DFT results

formula  space group  method  result
LiScGeO4  Pnma  DFT-r2SCAN  single-crystal elastic constant C11 191 GPa; single-crystal elastic constant C12 59.1 GPa; single-crystal elastic constant C13 57.4 GPa; single-crystal elastic constant C22 201 GPa; single-crystal elastic constant C23 52.5 GPa; single-crystal elastic constant C33 209 GPa
Y2AuIn  Amm2, No. 38  DFT-r2SCAN  single-crystal elastic constant C44 17.7 GPa; single-crystal elastic constant C55 50.4 GPa; single-crystal elastic constant C66 62.8 GPa
Tl2ZrS3  P21/m  r2SCAN+rVV10  single-crystal elastic constant C11 67.0 GPa; single-crystal elastic constant C12 18.0 GPa; single-crystal elastic constant C13 31.3 GPa; single-crystal elastic constant C22 88.7 GPa; single-crystal elastic constant C23 20.3 GPa; single-crystal elastic constant C33 49.2 GPa
tritin tetraoxide  P21/c, No. 14  r2SCAN+rVV10  single-crystal elastic constant C46 5.3 GPa
C20H16Cl2N4O8Pt  P-1  r2SCAN+rVV10  single-crystal elastic constant C11 27.8 GPa; single-crystal elastic constant C12 16.8 GPa; single-crystal elastic constant C13 14.1 GPa; single-crystal elastic constant C22 26.9 GPa; single-crystal elastic constant C23 17.0 GPa; single-crystal elastic constant C33 25.7 GPa
HfCuGaAl  Pmmm  DFT-r2SCAN  single-crystal elastic constant C11 212 GPa; single-crystal elastic constant C12 88.2 GPa; single-crystal elastic constant C13 92.2 GPa; single-crystal elastic constant C22 223 GPa; single-crystal elastic constant C23 72.2 GPa; single-crystal elastic constant C33 206 GPa
Gd3Lu5O12  P1, No. 1  DFT-r2SCAN  single-crystal elastic constant C45 9.2 GPa; single-crystal elastic constant C46 0.3 GPa; single-crystal elastic constant C56 0.0 GPa
TeSe2  P21  r2SCAN+rVV10 and r2SCAN  single-crystal elastic constant C44 4.1 GPa; single-crystal elastic constant C55 3.5 GPa; single-crystal elastic constant C66 12.8 GPa; single-crystal elastic constant C15 0.4 GPa; single-crystal elastic constant C25 0.3 GPa; single-crystal elastic constant C35 0.1 GPa
TiPd5Si  P4/mmm  DFT-r2SCAN  single-crystal elastic constant C11 270 GPa; single-crystal elastic constant C12 163 GPa; single-crystal elastic constant C13 141 GPa; single-crystal elastic constant C33 282 GPa; single-crystal elastic constant C44 80.2 GPa; single-crystal elastic constant C66 107 GPa
BaSrZn  P4/nmm, No. 129  r2SCAN+rVV10  single-crystal elastic constant C11 39.0 GPa; single-crystal elastic constant C12 7.9 GPa; single-crystal elastic constant C13 8.7 GPa; single-crystal elastic constant C33 30.0 GPa; single-crystal elastic constant C44 8.5 GPa; single-crystal elastic constant C66 14.4 GPa
YZrSe3  C2  r2SCAN+rVV10  single-crystal elastic constant C11 118 GPa; single-crystal elastic constant C12 28.6 GPa; single-crystal elastic constant C13 34.1 GPa; single-crystal elastic constant C22 113 GPa; single-crystal elastic constant C23 34.8 GPa; single-crystal elastic constant C33 81.5 GPa
MgZr2Rh  P4mm  DFT-r2SCAN  single-crystal elastic constant C11 186 GPa; single-crystal elastic constant C12 60.1 GPa; single-crystal elastic constant C13 68.0 GPa; single-crystal elastic constant C33 123 GPa; single-crystal elastic constant C44 66.7 GPa; single-crystal elastic constant C66 49.3 GPa